PbSi<sub>5</sub>C<sub>2</sub> [Amm2, orthorhombic] was studied in PET-OMAD-S (machine-learned potential), where its unit cell volume equals 264.1 Å³ and its number of formula units Z equals 2.
Within DFT (LDA), Sc<sub>2</sub>ZrIn [Pmmm, orthorhombic] is found to have a unit cell volume (4 atoms) of 85.28 Å³ and a volume per atom of 21.32 Å³.
Within DFT (r2SCAN), CuFeF7 [P-1] is found to have a unit cell volume (18 atoms) of 214.2 Å³ and a volume per atom of 11.90 Å³.
Ta6Nb [R-3] was studied in r2SCAN+SOC, where its unit cell volume (hexagonal axes, Z = 3) equals 378.6 Å³.
Within DFT (PBE), Nb<sub>2</sub>Se<sub>3</sub> [P2<sub>1</sub>/m, monoclinic] is found to have a unit cell volume of 205.1 Å³ and a number of atoms in the cell of 10.
PbMg<sub>2</sub>CdZn<sub>2</sub>Se<sub>6</sub> [Cm, monoclinic] was studied in WC, where its unit cell volume equals 633.2 Å³, its number of formula units Z equals 2 and its volume per atom equals 26.38 Å³.
LiAlW<sub>2</sub>O<sub>8</sub> [P2, monoclinic] was studied in PET-OMAD-S (machine-learned potential), where its unit cell volume (Z = 1) equals 123.1 Å³.
rock-salt zirconium(III) nitride [Fm-3m, cubic] was studied in DFT (r2SCAN), where its unit cell volume (8 atoms) equals 96.46 Å³.